DFT results

## Ti5Fe4Ni in P4/mmm
r²SCAN results
real relative permittivity (n² − k²) at 633 nm: 6.1
Im(ε) at 633 nm: 25